Q: What does r²SCAN give for a vacancy of O next to a vacancy of Sc in cubic Sc2O3 (Ia-3)?
A: The E_bind (positive = bound) for (V_O-V_Sc)^- from V_O^2+ + V_Sc^3- is 2.54 eV, the E_bind (positive = bound) for (V_O-V_Sc)^2- from V_O^+ + V_Sc^3- is 1.36 eV and the E_bind (positive = bound) for (V_O-V_Sc)^3- from V_O^0 + V_Sc^3- is 0.22 eV.

Q: What does Eliashberg theory (on r2SCAN's linear response, with PBEsol's spin-orbit correction) give for C2 Nb1 Ta1 (R-3m, no. 166)?
A: The Sommerfeld coefficient γ (r2SCAN, SOC-corrected where applicable) is 5.80 mJ/(mol K²), the superconducting transition temperature from anisotropic Eliashberg theory in r2SCAN, including any correction for spin-orbit coupling is 13.2 K, the total EPC strength is 0.93, the isotropic Eliashberg Tc (r2SCAN, SOC-corrected where applicable) is 12.8 K, the superconducting gap variation across the Fermi surface (r2SCAN, SOC-corrected where applicable) is 27 % and the defect-free London length λL calculated with r2SCAN, including the spin-orbit correction if any is 38 nm.

Q: What does r²SCAN give for Cu1 In1 Pt2 (I4/mmm, no. 139)?
A: The Pt–Cu nearest-neighbor distance is 2.76 Å and the Pt–In nearest-neighbor distance is 2.76 Å.

Q: What does r2SCAN+U give for Ba1 Co1 O6 Rh1 (P1, no. 1) (remark: without LO-TO splitting)?
A: The highest Γ-point phonon frequency is 679 cm-1.

Q: What does r²SCAN give for B3 Ir3 Rh1 Zn1 (Pmmm, no. 47)?
A: The mean atoms-in-molecules (AIM) basin volume for Rh is 14.6 Å³, the mean atoms-in-molecules (AIM) basin volume for Ir is 15.6 Å³, the mean atoms-in-molecules (AIM) basin volume for Zn is 11.2 Å³ and the mean atoms-in-molecules (AIM) basin volume for B is 6.2 Å³.

Q: What does MACE-MPA-0 (machine-learned potential) give for Cu3 Pt2 Rh1 (P4/mmm, no. 123)?
A: The lowest zone-centre optic mode frequency (negative when imaginary) is 61.11 cm-1.

Task: estimate the r²SCAN result for Cu1 Pd14 Te1 (Amm2, no. 38).
Answer: formation energy from the elements -0.1 eV/atom

Task: estimate the r²SCAN result for Ge2 In3 Pt1 Sc3 (P-62m, no. 189).
Answer: bare intraband plasma frequency ħω_p 3.14 eV, unscreened plasma energy (minimum over polarisation directions) 2.69 eV, lowest bulk plasmon energy 14.11 eV, αs (opaque sample) 48 %, VLT (10 nm film) 20 % and energy width ΔE of the hyperbolic window 0.00 eV

Q: What does r2SCAN+rVV10 give for Al2 Mg2 S5 (P-3m1, no. 164)?
A: The E above hull is 29 meV atom⁻¹, the atomization energy per atom is 4.39 eV/atom and the crystal density is 2.44 g/cm³.

Task: estimate the GGA-PBEsol result for Ga2 Zn1 Zr1 (P4/mmm, no. 123) (at 1.5 gigapascals).
Answer: DOS within ~0.2 eV of EF 0.235 states/eV per atom and mean carrier speed at the Fermi energy 9.272 10⁵ m/s

Q: What does r2SCAN + SOC give for electrons in Cu2CdGeTe2Se2 (C2) (remark: The undoped crystal's own electrons and holes change the coefficient by 10 μV/K or more up to 10¹⁹ per cm³ at 600 K and up to 10¹⁹ at 900 K, and the second set's often at heavier doping and lower temperature too. Those values hang on the gap, and on giving electrons and holes the same relaxation time. r2SCAN usually makes a gap too narrow. HSE06 gives these bands a gap of 0.69 eV)?
A: The thermopower at 300 K for a doping level of 1e+18 cm⁻³ is -159 μV K⁻¹, the thermopower at 300 K for a doping level of 1e+19 cm⁻³ is -114 μV K⁻¹ and the thermopower at 300 K for a doping level of 1e+20 cm⁻³ is -61 μV K⁻¹.

Q: What does r2SCAN and r2SCAN+rVV10 give for Hg1 Se2 Zn1 (P-4m2, no. 115)?
A: The εs is 17.

Task: estimate the r²SCAN result for Ba5 Zn6 (Cmmm, no. 65) (remark: metallic, and in good metals electrons carry most of the heat).
Answer: bulk modulus divided by modulus of rigidity 3.79, longitudinal sound velocity 2.47 km/s, transverse elastic wave velocity vt 1.09 km/s, Debye-averaged speed of sound 1.23 km/s, TD 114 K and minimum lattice thermal conductivity κ_min 0.25 W/m-K

Task: estimate the HSE result for Cl4 F1 Ta1 (I-4, no. 82).
Answer: calculated smallest valence-to-conduction band separation at the same k-point 4.35 eV, calculated electronic band gap Eg with SOC included 4.25 eV and calculated minimum direct band gap with spin-orbit coupling 4.25 eV

Task: estimate the PBEsol+D3(BJ) result for Au2 Br1 I1 (P4_2cm, no. 101).
Answer: lowest zone-centre optic mode frequency (negative when imaginary) 19.78 cm-1

Task: estimate the r²SCAN result for K2 N3 Tc1 (Cmcm, no. 63).
Answer: electron DOS effective mass 1.5 m₀, effective density of states in the conduction band at 300 K 4.5e+19 per cm³, energy difference between the first and second conduction bands 1.80 eV, mh* 8.9 m₀, mdh* 13 m₀ and effective valence band density of states (300 K) 1.1e+21 per cm³

Task: estimate the r²SCAN result for Co1 Ir1 Ni1 (Imm2, no. 44).
Answer: reflectance at 450 nm 65 %, reflectance at 550 nm 66 %, reflectance at 633 nm 69 % and reflectance at 650 nm 69 %

Q: What does HSE give for Sm on Hg's site in stannite Cu2HgSiTe4 (I-42m) (remark: 4f levels left out)?
A: The (+/0) thermodynamic transition level above the valence band edge is 0.84 eV and the (+/0) thermodynamic transition level below the conduction band edge is 0.00 eV.

Q: What does PET-MAD-S 1.6 (machine-learned potential) give for Ag3 Ge1 S4 (Pmn2_1, no. 31)?
A: The formation energy from the elements is -0.2 eV/atom.

Task: estimate the PET-MAD-S 1.6 (machine-learned potential) result for Ca1 In4 La1 (Imm2, no. 44) (ε_[100] = -3%, uniaxial).
Answer: lowest zone-centre optic mode frequency (negative when imaginary) 57.06 cm-1

Q: What does r2SCAN+rVV10 give for a hexagonal Ni3N (11-21)/orthorhombic BaBr2 (001) junction?
A: The shortest interatomic distance across the interface is 2.47 Å and the interface dipole Δ is 1.79 eV.

Task: estimate the r²SCAN result for Cd3 Mg1 S4 (R-3m, no. 166).
Answer: single-crystal elastic constant C33 138.2 GPa, single-crystal elastic constant C44 41.02 GPa, ν (Hill average) 0.284, aggregate compressional wave velocity VP 5.162 km/s, S-wave velocity of the polycrystalline material 2.834 km/s and Debye temperature ΘD from the average sound velocity 348.4 K

Task: estimate the r2SCAN+rVV10 result for a TaN (11-20) [P-62m]/cubic TiN (100) junction.
Answer: shortest interatomic distance across the interface 2.04 Å

Task: estimate the r²SCAN result for AgAl2 (P-3m1).
Answer: ωp (E ∥ a) 8.7 eV and ħω_p,c 6.7 eV